Calculated properties

When CaPtGa2 (Cmcm) is calculated with r2SCAN, the resistivity times mean free path along worst axis is 18.5 ×10⁻¹⁶ Ω m².
We ran r²SCAN+rVV10 on Y4As2PTe (P2/m) and found that its interband ε2 (3 eV) is 9.6 and its interband ε2 (5 eV) is 9.6.